Computed values

Zr₄CoAg₃ (space group P4/mmm) by MACE-MPA-0 (machine-learned potential) → unit cell volume 152.7 Å³, number of formula units Z 1
Cu2In3 (space group C2/m) by r²SCAN+D3(BJ) → unit-cell volume 189.3 Å³, number of formula units Z 2
AgZn₂GaS₄ (space group I4̄) by DFT-r2SCAN → unit-cell volume (Z = 2) 328.0 Å³, volume per atom 20.50 Å³
KCu₄Bi₃ (space group P4/mmm) by DFT-r2SCAN → unit cell volume (Z = 1) 183.0 Å³, volume per atom 22.88 Å³
L12 VRh₃ by PET-OMAD-S (machine-learned potential) → volume of the conventional unit cell (4 atoms) 52.86 Å³, volume per atom 13.21 Å³
YPd3Bi3 (space group Cm) by r²SCAN+rVV10 → unit cell volume 3304 Å³, number of atoms in the cell 140, volume per atom 23.60 Å³
Sb2Se3 (space group Pnma) by PBE+D3(BJ) → volume of the unit cell (20 atoms) 526.9 Å³
delta-Ni₂Al₃ by PET-OMat-S (machine-learned potential) → volume of the unit cell (5 atoms) 69.02 Å³
ZrW₃Si₄ (space group Cmc2₁) by MACE-MPA-0 (machine-learned potential) → conventional cell volume 481.7 Å³, number of atoms in the cell 32, volume per atom 15.05 Å³
Ir₂PtNi (space group I4̄m2) by DFT-HSE06 → unit cell volume (Z = 2) 107.4 Å³
YAgHfS₄ (space group Imma) by DFT-r2SCAN → unit cell volume 656.3 Å³, number of atoms in the cell 28, volume per atom 23.44 Å³
Sr₃Tm₂Si₅ (space group P2₁/m) by DFT-r2SCAN → conventional cell volume (Z = 2) 487.0 Å³
Pd₇CuP₂ (space group I4/mmm) by DFT-r2SCAN → unit-cell volume 295.4 Å³, number of atoms in the cell 20
LaRuAsH (space group P4/nmm) by DFT-r2SCAN → cell volume V 136.8 Å³, number of atoms in the cell 8
W₂TiS₅Te (space group Cm) by r²SCAN+D3(BJ) → volume of the unit cell (Z = 2) 358.2 Å³
Y₂GeC (space group P6₃/mmc) by HISS → unit cell volume (Z = 2) 166.3 Å³